First-principles data

Crystal; Symmetry; System; Theory; Remark; Result
C₁₂H₁₈N₂O₄; P1̄; -; r2SCAN+rVV10; -; "nearest neighbours (H–O) 1.07 Å; nearest neighbours (C–H) 1.09 Å; nearest neighbours (H–N) 1.11 Å; nearest neighbours (C–O) 1.23 Å; nearest neighbours (C–N) 1.47 Å"
ordered CdTe₀.₂₅Se₀.₇₅; Pmm2; -; r2SCAN+rVV10; -; "electron mass (along a) 0.098 m_e; electron mass (along c) 0.10 m_e; electron mass (along b) 0.10 m_e"
tantalum aluminum silicide TaAlSi; P3₁12; -; SCAN; -; calculated band gap 0.00 eV
ordered Zn₀.₅Cd₀.₅Sn₂O₃; Pm; -; MACE-MPA-0 (machine-learned potential); -; volume 19.9 Å³ per atom
MnCo4Ga3; Pmmm; -; r2SCAN meta-GGA; -; "interband ε2 (0.5 eV) 39; interband ε2 (0.75 eV) 28; interband ε2 (1 eV) 30; interband ε2 (1.25 eV) 23; interband ε2 (1.5 eV) 25; interband ε2 (2 eV) 17"
cubic NiAl (111)/monoclinic Zn₃Mo₂O₉ (001) stack; -; -; r2SCAN+rVV10 with HSE06 band edges; this method failed a lab check: a barrier's change between two metals on one substrate; "electron barrier 1.18 eV; hole barrier 3.23 eV"
Y-Rh-Au compound Y₂Rh₂Au; P4/mbm; -; WC; -; density of states within about 0.2 eV of the Fermi level 0.584 states/eV per atom
zirconium titanium carbide Zr₂TiC₃; P3̄m1; (101̄0) surface plane, terminated by C (out of ZrC) over Zr (out of ZrC) and TiC; r2SCAN meta-GGA; -; tensile surface stress averaged over directions -1.8 N/m
BaZn₃V₂O₁₀H₂; R3̄m; Al_Zn, under the most favorable growth conditions for the defect; r2SCAN with HSE06 band edges; "further charges may be stable; By its imaginary polar vibration the perfect crystal would distort at 0 K, and these numbers are for the undistorted form"; formation energy with Fermi level at valence band top (charge +1) -2.62 eV
Ru₂Ca₂Si₂C; C2/m; -; r2SCAN meta-GGA; -; elastic constant (C46) 2.0 GPa
cesium lanthanum cerium sulfide Cs₃La₂CeS₆; C2/m; -; r2SCAN+rVV10 shifted to the HSE06 gap; -; "onset of direct absorption at 1 per μm 3.20 eV; calculated onset above band gap 0.31 eV; onset of direct absorption at 10 per μm 5.21 eV; direct absorption at 589 nm 0.00 per μm; efficiency of an ideal solar cell 0.5 μm thick by direct absorption 2.3 %"
vanadia (V₂O₅); C2/m; electrons; HSE06 + spin-orbit coupling; -; "Seebeck coefficient at 900 K (doping 1e+18 per cm³) -775 μV/K; Seebeck coefficient at 900 K (doping 1e+19 per cm³) -576 μV/K; Seebeck coefficient at 900 K (doping 1e+20 per cm³) -379 μV/K; Seebeck coefficient at 900 K (doping 1e+21 per cm³) -185 μV/K"
Cu2HgIn2S5; Cm; at 300 K; r2SCAN meta-GGA; -; "lattice thermal conductivity (a) 1.1 W/(m K); lattice thermal conductivity (b) 2.2 W/(m K); lattice thermal conductivity (c) 1.1 W/(m K)"
Tl3Pb2PaS6; C2/m; -; r2SCAN+rVV10 shifted to the HSE06 gap; -; "refractive index at long wavelengths 2.82; electronic permittivity 7.96; refractive index at 589 nm 3.08; birefringence at long wavelengths 0.044; birefringence at 589 nm 0.066; onset of direct absorption at 1 per μm 2.78 eV"
C₂₄H₃₄O₆; C2; -; r2SCAN+rVV10 shifted to the HSE06 gap; -; "onset of direct absorption at 1 per μm 4.87 eV; calculated onset above band gap 0.05 eV; onset of direct absorption at 10 per μm 4.89 eV; direct absorption at 589 nm 0.00 per μm; efficiency of an ideal solar cell 0.5 μm thick by direct absorption 0.0 %"
ordered Mg₀.₅Zn₀.₅Te; P4̄m2; Zn_Te, under the most favorable growth conditions for the defect; r2SCAN+rVV10 with HSE06 band edges; -; formation energy with Fermi level in mid gap 2.94 eV
V3IBr7; Cm; -; r2SCAN+U+rVV10; -; "hole mass (along a) 4.6 m_e; hole mass (along b) 9.8 m_e"
trigonal CaCd₂Sb₂ (101̄1) covered by orthorhombic Te₂SO₇ (010); -; -; r2SCAN+rVV10; -; "work of separation 0.306 J/m²; shortest distance across 2.32 Å; interface dipole 0.571 eV"
quartz-type germanium oxide; -; Hf_Ge-V_Ge associate; HSE06 hybrid DFT; v_Ge can rearrange into a lower defect; "binding energy (positive if they attract) (Hf_Ge(0) + v_Ge(0) → Hf_Ge–v_Ge(0)) 2.01 eV; binding energy (positive if they attract) (Hf_Ge(0) + v_Ge(-1) → Hf_Ge–v_Ge(-1)) 2.72 eV"
Ca2Bi; I4/mmm; -; r2SCAN+rVV10; -; "elastic constant (C11) 64.8 GPa; elastic constant (C12) 17.3 GPa; elastic constant (C13) 16.9 GPa; elastic constant (C33) 91.4 GPa; elastic constant (C44) 25.5 GPa; elastic constant (C66) 31.8 GPa"
AlGeP; P3m1; holes; r2SCAN + spin-orbit coupling; The undoped crystal's own electrons and holes change the coefficient by 10 μV/K or more up to 10¹⁸ per cm³ at 900 K, and the second set's often at heavier doping and lower temperature too. Those values hang on the gap, and on giving electrons and holes the same relaxation time. r2SCAN usually makes a gap too narrow. HSE06 gives these bands a gap of 1.20 eV; "Seebeck coefficient at 600 K (doping 1e+18 per cm³) 511 μV/K; Seebeck coefficient at 600 K (doping 1e+19 per cm³) 318 μV/K; Seebeck coefficient at 600 K (doping 1e+20 per cm³) 157 μV/K; Seebeck coefficient at 600 K (doping 1e+21 per cm³) 41 μV/K"
yttrium trifluoride (YF₃); P6₃/m; O_F, under the most favorable growth conditions for the defect; r2SCAN with HSE06 band edges; -; "formation energy with Fermi level at valence band top (charge +3) -0.80 eV; formation energy with Fermi level at valence band top (charge +2) -1.21 eV; formation energy with Fermi level at valence band top (charge +1) 0.10 eV; formation energy with Fermi level at valence band top (charge 0) 1.85 eV; formation energy with Fermi level at valence band top (charge -1) 6.03 eV"
Zn-In-Ga compound ZnInGa; C2/m; -; r2SCAN meta-GGA; -; volume 19.9 Å³ per atom
Nb-Ni-Cu compound NbNi₅Cu₂; I4/mmm; -; r2SCAN meta-GGA; -; energy of formation -0.11 eV per atom
ScIr4B; P6/mmm; -; r2SCAN meta-GGA; -; field gradient's asymmetry (B) 0.00
Ta-Ru-Rh compound Ta₅RuRh₄; P4/mmm; -; r2SCAN meta-GGA; -; "nearest neighbours (Ta–Ru) 2.72 Å; nearest neighbours (Ta–Rh) 2.78 Å"
CoBa₂TeO₆; Fm3̄m; -; r2SCAN+U; -; "energy above hull 0.0 meV/atom; density 6.82 g/cm³; formation energy with spin-orbit coupling -2.215 eV/atom"
thallium scandium plutonium sulfide Tl₂ScPuS₄; P2/m; -; r2SCAN+rVV10; -; "electron mass (along b) 4.2 m_e; electron mass (at 2° from a) 5.2 m_e; electron mass (at 2° from the normal to the ab plane) 23 m_e"
barium strontium zinc oxide BaSrZn₃O₅; Amm2; -; SevenNet-0 (machine-learned potential); -; lowest optical phonon at the zone centre (negative if imaginary) -100.1 cm⁻¹
zirconium iron hydride Zr₂FeH₅; P4/ncc; -; r2SCAN meta-GGA; -; volume 8.5 Å³ per atom
Ba-Pt compound BaPt; P6₃/mmc; -; PBEsol + spin-orbit coupling; -; "resistivity rise at 300 K 0.34 % per K; resistivity at 77 K 8.8 μΩ cm; resistivity of 8nm wire along best of three axes at 300 K 83 μΩ cm; current weighted mean free path at 300 K 16 nm; Drude lifetime at 300 K 31 fs; electronic thermal conductivity by Wiedemann Franz at 300 K 19 W/(m K)"
strontium thorium sulfide Sr₃ThS₇; Imm2; -; r2SCAN+rVV10; -; "mean Bader charge (Sr) 1.54 e; mean Bader charge (Th) 2.35 e; mean Bader charge (S) -1.00 e"